First-principles data

Compound & Symmetry & System & Theory & Remark & Result \\
\hline
B2 rhodium aluminide & Pm$\bar{3}$m & dilute Cu dopant & r2SCAN meta-GGA & it replaces Al & solution energy E$_{sol}$ at solute saturation -0.42 eV; volume change of the host lattice -1.6 Å³ per solute atom \\
EuCdPb & P6$_{3}$mc & dilute Cu dopant & r2SCAN meta-GGA & it replaces Cd & solution energy E$_{sol}$ at solute saturation 0.20 eV; volume change of the host lattice -14.2 Å³ per solute atom \\
SrPd2Sb2 & P4/nmm & dilute Mg solute & r2SCAN meta-GGA & it replaces Sb & solution energy E$_{sol}$ at solute saturation 0.03 eV; volume change of the host lattice -6.4 Å³ per solute atom \\
4H-barium ruthenate & P6$_{3}$/mmc & dilute Al dopant & r2SCAN meta-GGA & it replaces Ru & solution energy E$_{sol}$ at solute saturation 0.04 eV; volume change of the host lattice -3.8 Å³ per solute atom \\
Mo3Pd2N & P4132 & dilute Nb solute & r2SCAN meta-GGA & it replaces Mo & solution energy E$_{sol}$ at solute saturation 0.60 eV; volume change of the host lattice 2.1 Å³ per solute atom \\
titanium monosilicide (TiSi) & Cmcm & dilute As dopant & r2SCAN meta-GGA & it replaces Si & solution energy E$_{sol}$ at solute saturation 0.88 eV; volume change of the host lattice 1.9 Å³ per solute atom \\
AlB2-type MgB2 & P6/mmm & dilute O solute on B's site & r2SCAN meta-GGA & - & solution energy E$_{sol}$ at solute saturation 3.90 eV; volume change of the host lattice 1.5 Å³ per solute atom; strongest solute–vacancy binding energy among neighboring sites 1.27 eV \\
DyFeC2 & Amm2 & dilute O solute on C's site & r2SCAN meta-GGA & 4f moments left out & solution energy E$_{sol}$ at solute saturation 3.39 eV; volume change of the host lattice 2.2 Å³ per solute atom; magnetic moment m of the solute 0.1 μB \\
ZrSiSe & P4/nmm & dilute In solute & r2SCAN meta-GGA & it replaces Si & solution energy E$_{sol}$ at solute saturation 0.89 eV; volume change of the host lattice 8.7 Å³ per solute atom \\
Ca$_{2}$Zn$_{15}$Ga$_{2}$ & R$\bar{3}$m & dilute Zr dopant & r2SCAN meta-GGA & it replaces Ca & solution energy E$_{sol}$ at solute saturation 0.51 eV; volume change of the host lattice -12.0 Å³ per solute atom \\
isoferroplatinum (FePt$_{3}$) & - & dilute Mn dopant & r2SCAN meta-GGA & it replaces Fe & solution energy E$_{sol}$ at solute saturation 0.04 eV; volume change of the host lattice 1.3 Å³ per solute atom; magnetic moment m of the solute 4.2 μB \\
SrRh2Ge2 & I4/mmm & dilute As solute & r2SCAN meta-GGA & it replaces Ge & solution energy E$_{sol}$ at solute saturation -0.08 eV; volume change of the host lattice 0.5 Å³ per solute atom \\
EuZn$_{2}$Ge$_{2}$ & P4/nmm & dilute In dopant & r2SCAN meta-GGA & it replaces Ge & solution energy E$_{sol}$ at solute saturation 0.14 eV; volume change of the host lattice 7.3 Å³ per solute atom \\
Ca3Ag8 & Im-3m & dilute Mn solute & r2SCAN meta-GGA & it replaces Ag & solution energy E$_{sol}$ at solute saturation 0.37 eV; volume change of the host lattice -2.6 Å³ per solute atom; magnetic moment m of the solute 4.2 μB \\
cubic zirconium mononitride & - & dilute substitutional Y on the Zr site & r2SCAN meta-GGA & - & solution energy E$_{sol}$ at solute saturation 0.22 eV; volume change of the host lattice 4.1 Å³ per solute atom; strongest solute–vacancy binding energy among neighboring sites 0.00 eV \\
TiPt$_{8}$ & I4/mmm & dilute Ge dopant & r2SCAN meta-GGA & it replaces Ti & solution energy E$_{sol}$ at solute saturation 0.44 eV; volume change of the host lattice 0.4 Å³ per solute atom \\
α-IrSn$_{4}$ & - & dilute Bi dopant & r2SCAN meta-GGA & it replaces Sn & solution energy E$_{sol}$ at solute saturation 0.37 eV; volume change of the host lattice 4.6 Å³ per solute atom \\
orthorhombic palladium diselenide & - & dilute Mn dopant & r2SCAN+rVV10 & it replaces Pd & solution energy E$_{sol}$ at solute saturation 0.93 eV; volume change of the host lattice 2.2 Å³ per solute atom; magnetic moment m of the solute 4.2 μB \\
hexagonal Mn$_{3}$Ge & P6$_{3}$/mmc & dilute Ga dopant & r2SCAN meta-GGA & it replaces Ge & solution energy E$_{sol}$ at solute saturation -0.07 eV; volume change of the host lattice 1.0 Å³ per solute atom \\
tetragonal diplatinum silicide & - & dilute Te dopant & r2SCAN meta-GGA & it replaces Si & solution energy E$_{sol}$ at solute saturation 1.96 eV; volume change of the host lattice 13.3 Å³ per solute atom \\
fluorite-type cobalt disilicide & Fm$\bar{3}$m & dilute Sn dopant & r2SCAN meta-GGA & it replaces Si & solution energy E$_{sol}$ at solute saturation 1.59 eV; volume change of the host lattice 10.3 Å³ per solute atom \\
NiPt$_{3}$Si$_{4}$ & P2$_{1}$/m & dilute substitutional B on the Si site & r2SCAN meta-GGA & - & solution energy E$_{sol}$ at solute saturation 0.84 eV; volume change of the host lattice -5.6 Å³ per solute atom \\
titanium(II) sulfide (TiS) & P$\bar{6}$m2 & dilute Se dopant & r2SCAN meta-GGA & it replaces S & solution energy E$_{sol}$ at solute saturation 0.17 eV; volume change of the host lattice 4.6 Å³ per solute atom \\
Pd$_{3}$B & Pnma & dilute S dopant & r2SCAN meta-GGA & it replaces B & solution energy E$_{sol}$ at solute saturation 0.58 eV; volume change of the host lattice 9.0 Å³ per solute atom \\